DFT results

Ca2Zn2Ge (#12) by DFT-r2SCAN -> ε2^inter(0.5 eV) 43, ε2^inter(0.75 eV) 27, ε2^inter(1 eV) 20, ε2^inter(1.25 eV) 15, ε2^inter(1.5 eV) 18, ε2^inter(2 eV) 16